DFT results

formula  space group  functional  remark  result
CaLaMn2O6  P21/m  r2SCAN  -  volume of the conventional unit cell (20 atoms) 223.4 Å³
MgBeHg8S4Se6  C2  r2SCAN  -  volume of the conventional unit cell (40 atoms) 1056 Å³
PbMn2Br6  C2/m  r²SCAN+D3(BJ)  -  volume of the conventional unit cell (18 atoms) 537.6 Å³
Hg3Cu  Pm-3m  r²SCAN+SOC  -  volume of the conventional unit cell (4 atoms) 78.17 Å³
ErCoSi2  Cmcm  r2SCAN  -  volume of the conventional unit cell (Z = 4) 251.7 Å³; volume per atom 15.73 Å³
rock salt LuS  -  r2SCAN  -  volume of the conventional unit cell 154.0 Å³; number of formula units Z 4
Na2MgP  P4/nmm  r²SCAN+rVV10  -  volume of the conventional unit cell 200.1 Å³; number of atoms in the cell 8
cubic perovskite LaFeO3  -  r2SCAN  doubtful  volume of the conventional unit cell 58.97 Å³; number of formula units Z 1; volume per atom 11.79 Å³